Formula	Space group	Method	Result
orthorhombic Na3LiO2	Ibam	DFT-r2SCAN	unit cell volume (24 atoms) 297.6 Å³
trigonal Ca2PbBr6	P-31m	PET-OMat-S+D3(BJ) (machine-learned potential)	unit-cell volume 299.1 Å³; number of formula units Z 1